formula  symmetry  case  method  remark  ΔHf [eV atom⁻¹]  observed
TiNb2VN4  Pmm2  -  PET-OMAD-S (machine-learned potential)  -  -1.45  -
AuAl  P2_1/m  -  SCAN  doubtful: it includes the strain energy of another functional's geometry  -0.63  AuAl (β): formation enthalpy -77.4 kJ/mol
pyrochlore La2Hf2O7  Fd-3m  -  LDA  -  -3.88  -
Ba2CuAu3  Fmmm  -  r2SCAN  -  -0.66  -
KEu4S5  C2/m  -  r²SCAN+rVV10  -  -2.32  -
NaLiZnTe2  I-4m2  -  r2SCAN  -  -0.86  -
ordered Mo1.5W1.5Si  R32  superlattice with 1/1 periodicity  PET-OMat-S (machine-learned potential)  -  -0.19  -
Ba3TiS5  I4/mcm  -  r²SCAN+rVV10  -  -2.22  -
GaTa52Se27  I4  -  r²SCAN+D4  -  -0.48  -
TlMgF3 fluoroperovskite  -  -  r2SCAN  -  -3.07  -
In2Ge2Te7  C2/m  -  MACE-MPA-0 (machine-learned potential)  -  -0.10  -
CeCu2O4  I41/a  -  r²SCAN+U  -  -2.04  -